{"compound": "Ti3RuOs2", "space_group": "#164", "method": "PET-OMAD-S (machine-learned potential)", "mean linear thermal expansion coefficient at 300 K [10⁻⁶/K]": 7.246, "mean Grüneisen parameter at 300 K": 1.832, "heat capacity at constant pressure at 300 K [J/(mol K)]": 138.84, "entropy at 298.15 K [J/(mol K)]": 168.54}